First-principles data

Formula, Symmetry, Case, Functional, E(compound) − E(competing-phase mixture) in PBEsol [meV atom⁻¹]
RbKSn₄, F4̄3m, compare: mixture, PBEsol against the same mixture, 19
potassium dihydrogen vanadate, Fdd2, compare: mixture, PBEsol against the same mixture, 18
YGeI, P3̄m1, compare: mixture, PBEsol against the same mixture, 29
K₄RhO₄, I4/m, compare: mixture, PBEsol against the same mixture, -47